DFT results

Formula & Space group & Method & Remark & Result \\
\hline
film of Fm$\bar{3}$m ZrN(100) on Cmce Bi$_2$TeO$_6$(010) & - & r2SCAN+rVV10 & this method failed a lab check: work of separation & W$_{sep}$ 3.06 J m⁻² \\
CoAl(110)/diamond-type C(001) & - & r2SCAN+rVV10 & this method failed its lab check & W$_{sep}$ 3.34 J m⁻²; work of adhesion (capped at twice the metal surface energy) 3.34 J m⁻²; Young–Dupré contact angle 75 degrees \\
LaRu2IrB2 & Cmmm & r²SCAN & - & ħω_p 4.39 eV; root mean square (RMS) electron velocity on the Fermi surface 4.38 ×10⁵ m/s; ρ·λ 12.7 ×10⁻¹⁶ Ω m²; lowest plasma frequency ω$_p$ 3.64 eV; ħω_p (max) 5.59 eV; resistivity scaling figure of merit ρλ for the best axis 8.37 ×10⁻¹⁶ Ω m² \\
MoFe4 & I4/m & LDA & - & DOS within ~0.2 eV of E$_F$ 0.808 states/eV per atom; spin polarization around the Fermi energy 4.54 %; maximum atom-resolved spin moment 2.116 μ_B \\